RhMgY (P-62m) | r²SCAN | E_hull: 8 meV/atom | cohesive energy of the solid: 4.41 eV/atom | density of states at the Fermi level: 0.52 per eV per atom | γ_band: 3.66 mJ/(mol K²) | D_calc: 5.82 g/cm^3
Sc5Sn3 (I4/mcm) | r²SCAN | E_hull: 31 meV/atom | cohesive energy of the solid: 4.46 eV/atom | density of states at the Fermi level: 0.52 per eV per atom | γ_band: 9.92 mJ/(mol K²) | D_calc: 5.18 g/cm^3 | DFT+SOC formation energy: -0.723 eV/atom
CuMg4Y (Pmma) | r²SCAN | E_hull: 19 meV/atom | cohesive energy of the solid: 2.58 eV/atom | density of states at the Fermi level: 0.49 per eV per atom | γ_band: 7.02 mJ/(mol K²) | D_calc: 3.15 g/cm^3
Zn4ScLa3 (P4/mmm) | r²SCAN | E_hull: 33 meV/atom | cohesive energy of the solid: 3.03 eV/atom | density of states at the Fermi level: 1.01 per eV per atom | γ_band: 19.04 mJ/(mol K²) | D_calc: 6.19 g/cm^3
BaLaPd2 (P21/m) | r²SCAN | E_hull: 0.0 meV/atom | cohesive energy of the solid: 4.26 eV/atom | density of states at the Fermi level: 0.63 per eV per atom | γ_band: 5.96 mJ/(mol K²) | D_calc: 7.20 g/cm^3
HfZrCu2Ge4 (P4mm) | r²SCAN | E_hull: 0.0 meV/atom | cohesive energy of the solid: 4.88 eV/atom | density of states at the Fermi level: 0.39 per eV per atom | γ_band: 7.44 mJ/(mol K²) | D_calc: 8.74 g/cm^3 | DFT+SOC formation energy: -0.461 eV/atom
EuNiAs2 (Cmcm) | r²SCAN | E_hull: 0.0 meV/atom | cohesive energy of the solid: 4.02 eV/atom | density of states at the Fermi level: 0.47 per eV per atom | γ_band: 4.44 mJ/(mol K²) | D_calc: 7.81 g/cm^3
Ti8ON3 (C2/m) | r²SCAN | E_hull: 20 meV/atom | cohesive energy of the solid: 6.13 eV/atom | density of states at the Fermi level: 0.86 per eV per atom | γ_band: 24.5 mJ/(mol K²) | D_calc: 4.97 g/cm^3
Tm3Cu4Si4 (Immm) | r²SCAN | E_hull: 0.0 meV/atom | density of states at the Fermi level: 0.20 per eV per atom | γ_band: 5.2 mJ/(mol K²) | D_calc: 8.19 g/cm^3
Rh2TaTi3 (P4/mmm) | r²SCAN | E_hull: 39 meV/atom | cohesive energy of the solid: 6.06 eV/atom | density of states at the Fermi level: 0.67 per eV per atom | γ_band: 9.54 mJ/(mol K²) | D_calc: 9.43 g/cm^3 | DFT+SOC formation energy: -0.579 eV/atom
In4Ag2Mg5 (Pbam) | r²SCAN | E_hull: 6 meV/atom | cohesive energy of the solid: 2.32 eV/atom | density of states at the Fermi level: 0.34 per eV per atom | γ_band: 8.8 mJ/(mol K²) | D_calc: 5.66 g/cm^3
ZrYB4 (Immm) | r²SCAN | E_hull: 32 meV/atom | cohesive energy of the solid: 6.58 eV/atom | density of states at the Fermi level: 0.20 per eV per atom | γ_band: 2.82 mJ/(mol K²) | D_calc: 5.54 g/cm^3
La6NiTe2 (P-62m) | r2SCAN+rVV10 | E_hull: 16 meV/atom | cohesive energy of the solid: 4.80 eV/atom | density of states at the Fermi level: 0.97 per eV per atom | γ_band: 20.52 mJ/(mol K²) | D_calc: 7.00 g/cm^3 | DFT+SOC formation energy: -0.876 eV/atom
ZnNiMgY (F-43m) | r²SCAN | E_hull: 99 meV/atom | cohesive energy of the solid: 3.23 eV/atom | density of states at the Fermi level: 0.53 per eV per atom | γ_band: 5.00 mJ/(mol K²) | D_calc: 5.43 g/cm^3
Ti9Cr4Co (P63/mmc) | r²SCAN | E_hull: 68 meV/atom | cohesive energy of the solid: 4.34 eV/atom | density of states at the Fermi level: 0.94 per eV per atom | γ_band: 30.9 mJ/(mol K²) | D_calc: 5.28 g/cm^3
Zn5Pd2Y4 (P2/m) | r²SCAN | E_hull: 128 meV/atom | cohesive energy of the solid: 3.41 eV/atom | density of states at the Fermi level: 0.58 per eV per atom | γ_band: 15.0 mJ/(mol K²) | D_calc: 6.42 g/cm^3
PdMg4Sb (C2/c) | r²SCAN | E_hull: 95 meV/atom | cohesive energy of the solid: 2.64 eV/atom | density of states at the Fermi level: 0.27 per eV per atom | γ_band: 3.78 mJ/(mol K²) | D_calc: 4.02 g/cm^3 | DFT+SOC formation energy: -0.392 eV/atom
LaPdPt (Cmcm) | r²SCAN | E_hull: 49 meV/atom | cohesive energy of the solid: 5.56 eV/atom | density of states at the Fermi level: 0.31 per eV per atom | γ_band: 2.22 mJ/(mol K²) | D_calc: 11.6 g/cm^3 | DFT+SOC formation energy: -0.967 eV/atom
RuRhGaGe (F-43m) | r²SCAN | E_hull: 82 meV/atom | cohesive energy of the solid: 5.04 eV/atom | density of states at the Fermi level: 0.25 per eV per atom | γ_band: 2.40 mJ/(mol K²) | D_calc: 10.54 g/cm^3
GaPd2Ba5 (I4/mcm) | r²SCAN | E_hull: 21 meV/atom | cohesive energy of the solid: 3.09 eV/atom | density of states at the Fermi level: 0.59 per eV per atom | γ_band: 11.20 mJ/(mol K²) | D_calc: 5.45 g/cm^3
Y12Co6Ni (Im-3) | r²SCAN | E_hull: 94 meV/atom | cohesive energy of the solid: 4.36 eV/atom | density of states at the Fermi level: 0.81 per eV per atom | γ_band: 36.1 mJ/(mol K²) | D_calc: 5.50 g/cm^3
Sn4Ga4In3 (Amm2) | r²SCAN | E_hull: 144 meV/atom | cohesive energy of the solid: 2.73 eV/atom | density of states at the Fermi level: 0.44 per eV per atom | γ_band: 11.3 mJ/(mol K²) | D_calc: 6.88 g/cm^3 | DFT+SOC formation energy: 0.146 eV/atom
Ag5Te4 (P-1) | r²SCAN | E_hull: 104 meV/atom | cohesive energy of the solid: 2.58 eV/atom | density of states at the Fermi level: 0.30 per eV per atom | γ_band: 6.39 mJ/(mol K²) | D_calc: 7.88 g/cm^3 | DFT+SOC formation energy: 0.024 eV/atom
Al5Co2Y3 (P4/mbm) | r²SCAN | E_hull: 11 meV/atom | cohesive energy of the solid: 4.47 eV/atom | density of states at the Fermi level: 0.58 per eV per atom | γ_band: 13.6 mJ/(mol K²) | D_calc: 4.65 g/cm^3